Calculated properties

cubic rubidium magnesium trifluoride by GGA-PBE => net magnetization 0.00 μB per atom
orthorhombic BiKrO2Tl (Cmcm, #63) by r2SCAN+rVV10 => net magnetization 0.00 μB per atom
orthorhombic Al6Fe4Ga2Gd (Immm, #71) by GGA-PBE => net magnetization 0.10 μB per atom
hexagonal ScCl3 (scandium(III) chloride) (P6_3/mmc, #194) by HSE06+D3 => net magnetization 0.00 μB per atom